Simulation summary

[PBEsol with the coupling to phonons] Au1 Bi1 Sr1 in P63mc, No. 186: linear specific heat coefficient = 0.33 mJ/(mol K²)
[PBEsol with the coupling to phonons] Ag1 Cu4 Ti1 in F-43m, No. 216: linear specific heat coefficient = 22.74 mJ/(mol K²)